Calculations on SrCuSn in Imm2 with r²SCAN yield an energy above the convex hull of 81 meV/atom, an atomization energy per atom of 3.43 eV atom⁻¹, a DOS(E_F) of 0.39 per eV per atom, a bare electronic specific heat coefficient γ of 2.73 mJ/(mol K²), a ρ_calc of 6.03 g cm⁻³ and a ΔH_f (incl. SOC) of -0.449 eV atom⁻¹. Calculations on Ba2Zn2F9 in Pnma with r²SCAN yield an energy above the convex hull of 0.0 meV/atom, an atomization energy per atom of 4.32 eV atom⁻¹, a DOS(E_F) of 0.28 per eV per atom, a bare electronic specific heat coefficient γ of 8.6 mJ/(mol K²) and a ρ_calc of 5.20 g cm⁻³. Calculations on Ca2Ni4InAs3 in P-4m2 with r²SCAN yield an energy above the convex hull of 71 meV/atom, an atomization energy per atom of 4.00 eV atom⁻¹, a DOS(E_F) of 0.61 per eV per atom, a bare electronic specific heat coefficient γ of 14.4 mJ/(mol K²) and a ρ_calc of 6.47 g cm⁻³. Calculations on orthorhombic Ba3In3Sn8 in Immm, no. 71 with r²SCAN yield an energy above the convex hull of 91 meV/atom, an atomization energy per atom of 3.20 eV atom⁻¹, a DOS(E_F) of 0.37 per eV per atom, a bare electronic specific heat coefficient γ of 12.3 mJ/(mol K²), a ρ_calc of 6.36 g cm⁻³ and a ΔH_f (incl. SOC) of -0.383 eV atom⁻¹. Calculations on amorphous 71.8SiO2·16B2O3·6.4P2O5·5.8Li2O with r²SCAN+rVV10 (remark: a learned potential made the glass; the cells have voids) yield a phonon contribution to the entropy at 300 K of 1.71 k_B per atom and a zero-point energy of 109 meV/atom. Calculations on TaNbWMn in P4mm with r²SCAN yield an energy above the convex hull of 91 meV/atom, an atomization energy per atom of 6.40 eV atom⁻¹, a DOS(E_F) of 0.60 per eV per atom, a bare electronic specific heat coefficient γ of 5.64 mJ/(mol K²), a ρ_calc of 13.64 g cm⁻³ and a ΔH_f (incl. SOC) of -0.004 eV atom⁻¹. Calculations on tetragonal Hf4CuAg in P4/mmm, no. 123 with r²SCAN yield an energy above the convex hull of 1 meV/atom, an atomization energy per atom of 5.50 eV atom⁻¹, a DOS(E_F) of 0.50 per eV per atom, a bare electronic specific heat coefficient γ of 7.08 mJ/(mol K²), a ρ_calc of 12.57 g cm⁻³ and a ΔH_f (incl. SOC) of -0.131 eV atom⁻¹. With PBEsol+DMFT, we obtain for rhombohedral Ti3NiS6 in R-3, no. 148 (uniaxial [1-100] strain of -1.5%) a Sommerfeld constant of 12.42 mJ/(mol K²). Experiment gives unstrained Ni0.3333TiS2 (alloy) a Sommerfeld coefficient of 10 mJ/(mol K²). Calculations on Ti2Co2Ag in Immm with PBEsol+DMFT yield a Sommerfeld constant of 22.340 mJ/(mol K²). With r²SCAN, we obtain for monoclinic Hf2Zr8Ti in C2/m, no. 12 an energy above the convex hull of 96 meV/atom, an atomization energy per atom of 5.64 eV atom⁻¹, a DOS(E_F) of 1.04 per eV per atom, a bare electronic specific heat coefficient γ of 27.1 mJ/(mol K²), a ρ_calc of 7.54 g cm⁻³ and a ΔH_f (incl. SOC) of 0.078 eV atom⁻¹. Calculations on cubic Sr2Au in Fm-3m, no. 225 with PBEsol yield a lowest Γ-point phonon frequency excluding acoustic modes (imaginary reported as negative) of 85.62 cm^-1, a direction-averaged CLTE at 300 K of 23.39 10⁻⁶/K, a macroscopic Grüneisen parameter at 300 K of 1.588, a C_p at 300 K of 78.30 J/(mol K) and an absolute entropy at 298.15 K of 158.94 J/(mol K). Calculations on L12 Ni3Ge with r²SCAN, harmonic yield an ω_upper/ω_lower of the lowest phonon gap (r2SCAN, 1 if none) of 1, a zero-point energy (r2SCAN) of 36.0 meV/atom and a r2SCAN vibrational entropy at 298 K of 115.6 J/(mol K).